Computed values

tetragonal yttrium nickel copper carbide Y₂NiCuC in P4/mmm by r2SCAN meta-GGA => cell volume 88.25 Å³, number of formula units Z 1
rhombohedral AsGaInP in R3m by SevenNet-l3i5 (machine-learned potential) => cell volume (hexagonal axes, 12 atoms) 300.5 Å³
tetragonal calcium strontium titanium oxide CaSrTi₂O₆ in P4/mmm by MACE-MPA-0 (machine-learned potential) => cell volume 120.1 Å³, number of atoms in the cell 10
tetragonal N₄PRe in I-4 by r²SCAN+rVV10 => cell volume (Z = 2) 216.6 Å³
cubic Ti₃In intermetallic in Pm-3n by r2SCAN meta-GGA => cell volume (Z = 2) 144.6 Å³, volume per atom 18.07 Å³
rhombohedral lithium bismuth niobium sulfide Li₂BiNbS₆ in R-3 by SevenNet-l3i5 (machine-learned potential) => cell volume (hexagonal axes) 641.8 Å³, number of formula units Z 3, volume per atom 21.39 Å³
orthorhombic Na₃Pb₂ intermetallic in Cmmm by DFT-LDA => cell volume (10 atoms) 285.6 Å³
monoclinic indium aluminum gallium telluride In₂AlGaTe₄ in Cm by HSE06 hybrid DFT => cell volume 518.0 Å³, number of atoms in the cell 16
rhombohedral chromium manganese silicide Cr₃MnSi₄ in R3 by MACE-MPA-0 (machine-learned potential) => cell volume (hexagonal axes) 297.9 Å³, number of atoms in the cell 24
trigonal ScFeOs₂Al₂ intermetallic in P-3m1 by r2SCAN meta-GGA => cell volume 86.34 Å³, number of atoms in the cell 6
Mo2Pd10Cu3Ag in Amm2 by MACE-MPA-0 (machine-learned potential) => cell volume (Z = 2) 476.1 Å³
rhombohedral Hf₂I₂Te in R-3m by r²SCAN+rVV10 => cell volume (hexagonal axes, 15 atoms) 412.2 Å³
hexagonal titanium iron germanide Ti₆FeGe₂ in P-62m by r2SCAN meta-GGA => cell volume 140.7 Å³, number of atoms in the cell 9
tetragonal calcium scandium antimonide CaScSb₂ in I4/mmm by PET-OMat-S (machine-learned potential) => cell volume (16 atoms) 457.3 Å³, volume per atom 28.58 Å³
alpha-NaFeO2-type HfN₂Sr by AM05 => cell volume (hexagonal axes, 12 atoms) 169.0 Å³
monoclinic beryllium iron oxide Be₂FeO₃ in Cm by r2SCAN meta-GGA => cell volume (24 atoms) 197.5 Å³
orthorhombic barium strontium tin oxide Ba₃SrSn₄O₁₂ in Pmm2 by SevenNet-l3i5 (machine-learned potential) => cell volume 289.7 Å³, number of atoms in the cell 20
monoclinic CGeO₈Si₂ in C2 by DFT (PBE) => cell volume (24 atoms) 297.0 Å³
TiIrRu2Si4 in Pm by PW91 => cell volume 112.3 Å³, number of atoms in the cell 8, volume per atom 14.04 Å³
tetragonal magnesium zinc oxide Mg₅ZnO₆ in P-4m2 by rigid-ion Morse (force field) => cell volume (12 atoms) 178.6 Å³
Zr5In2C3 in R-3m by HSE06 hybrid DFT => cell volume (hexagonal axes) 515.5 Å³, number of atoms in the cell 30, volume per atom 17.18 Å³
orthorhombic Al₂InPSb₂ in Imm2 by r2SCAN meta-GGA => cell volume 335.1 Å³, number of atoms in the cell 12
cubic tantalum germanide TaGe in F-43m by revPBE => cell volume 203.7 Å³, number of atoms in the cell 8, volume per atom 25.46 Å³
Co3Pt3Ni2 in Fmmm by r2SCAN meta-GGA => cell volume (Z = 4) 408.2 Å³
tetragonal tantalum arsenide TaAs in I4₁md by r2SCAN meta-GGA => cell volume (Z = 4) 138.7 Å³, volume per atom 17.34 Å³
YScSn2 in Pm by MS-B86bl => cell volume (Z = 1) 103.2 Å³
hexagonal barium osmium nitride Ba₃OsN₃ in P6₃/m by r²SCAN+rVV10 => cell volume (14 atoms) 320.5 Å³, volume per atom 22.89 Å³
monoclinic AlNbO₄ by revPBE => cell volume (Z = 4) 294.2 Å³
orthorhombic VMoIrRh intermetallic in Pmmm by HSE06 hybrid DFT => cell volume (Z = 1) 55.44 Å³
CuAu-ordered InGaSb2 in P-4m2 by r2SCAN meta-GGA => cell volume 128.1 Å³, number of formula units Z 1, volume per atom 32.02 Å³
monoclinic Al₂SeTe₂ in Cc by r²SCAN+rVV10 => cell volume 625.8 Å³, number of formula units Z 4
trigonal AsBi₄Te₇ in P-3m1 by rev-vdW-DF2 => cell volume 399.6 Å³, number of formula units Z 1